Calculated properties

Formula  Space group  Method  Result
D024 Pd$_3$Ti  -  vdW-DF3-opt2  volume of the conventional unit cell (Z = 4) 236.0 Å³
NbCsB$_2$O$_6$  #31  r2SCAN0  volume of the conventional unit cell (20 atoms) 291.0 Å³; volume per atom 14.55 Å³
Zn2Si2AsP3  C2  DFT (PBEsol)  volume of the conventional unit cell 309.6 Å³; number of atoms in the cell 16
ordered Ba$_{2.5}$Sr$_{0.5}$Zn  #139  DFT (PBEsol)  volume of the conventional unit cell 701.7 Å³; number of atoms in the cell 16
CsCl-type PdZr  -  DFT (PBE)  volume of the conventional unit cell 37.68 Å³; number of formula units Z 1; volume per atom 18.84 Å³
Hf$_2$BaSrO$_6$  #123  DFT (PBEsol)  volume of the conventional unit cell 139.9 Å³; number of formula units Z 1
Ca$_4$TeSF$_4$  #65  mBEEF  volume of the conventional unit cell 375.4 Å³; number of atoms in the cell 20
CaB$_2$Se$_4$  #66  LAK  volume of the conventional unit cell 609.0 Å³; number of formula units Z 4